DFT results

orthorhombic SrCuGa2 in Cmcm was studied in r²SCAN, where its energy above hull (E_hull) equals 47 meV per atom, its cohesive energy Ec equals 3.25 eV per atom, its N(EF) equals 0.38 per eV per atom, its bare Sommerfeld coefficient equals 3.56 mJ/(mol K²) and its mass density equals 5.78 g/cm³. Within r²SCAN, ScTi3Sn2N2 in P3m1 is found to have an energy above hull (E_hull) of 36 meV per atom, a cohesive energy Ec of 5.49 eV per atom, a N(EF) of 0.58 per eV per atom, a bare Sommerfeld coefficient of 10.88 mJ/(mol K²), a mass density of 6.28 g/cm³ and a SOC-corrected formation energy of -1.214 eV per atom. monoclinic Zr2RhGa2 in C2/m was studied in r²SCAN, where its energy above hull (E_hull) equals 60 meV per atom, its cohesive energy Ec equals 5.27 eV per atom, its N(EF) equals 0.56 per eV per atom, its bare Sommerfeld coefficient equals 6.65 mJ/(mol K²) and its mass density equals 7.82 g/cm³. Within PBEsol+DMFT, hexagonal Sc3RhCu2Al3 in P-62m is found to have an electronic heat capacity coefficient of 16.524 mJ/(mol K²).